HgBeCrF4 (P4/n) by r2SCAN -> unit cell volume 233.4 Å³, number of formula units Z 2
Ti2ZnGa3 (Cmmm) by MACE-MPA-0 (machine-learned potential) -> conventional cell volume (Z = 2) 185.6 Å³
Sn2Pb3Si3 (Amm2, No. 38) by SevenNet-l3i5 (machine-learned potential) -> unit cell volume (16 atoms) 519.6 Å³
Na4SeS (P4/mmm, No. 123) by WC -> cell volume V 149.1 Å³, number of formula units Z 1
LiPTe2 (R3m, No. 160) by PBE -> volume of the unit cell (hexagonal axes) 364.4 Å³, number of formula units Z 3, volume per atom 30.37 Å³
Au7Li (I4/mmm, No. 139) by PET-OMat-S (machine-learned potential) -> volume of the unit cell (16 atoms) 278.3 Å³
TiPt3Si4 (Pm) by PET-MAD-S 1.6 (machine-learned potential) -> unit cell volume 121.7 Å³, number of atoms in the cell 8
Y5BiTe5 (Cm) by r²SCAN+rVV10 -> unit cell volume (22 atoms) 691.9 Å³, volume per atom 31.45 Å³
PdHf3O8 (P2, No. 3) by PBEsol -> unit cell volume 140.6 Å³, number of formula units Z 1, volume per atom 11.72 Å³
TaNBr (P3m1, No. 156) by PBE+D3(BJ) -> conventional cell volume 205.6 Å³, number of atoms in the cell 12, volume per atom 17.13 Å³
Mg2SnSe4 (I-42m) by PBEsol -> cell volume V (Z = 2) 394.7 Å³, volume per atom 28.19 Å³
Cu3Nb2O8 (P-1, No. 2) by r2SCAN (remark: not the ground state) -> volume of the conventional unit cell 149.8 Å³, number of atoms in the cell 13